Formula & Symmetry & System & Theory & Heat-carrier mean free path (median) [nm] & Median phonon group velocity (heat-carrying modes) [km/s] & Median τ_ph (heat carriers) [ps] \\
\hline
GaCrTeO6 & P42nm & T/K = 300 & r2SCAN+U & 99 & 4.2 & 19 \\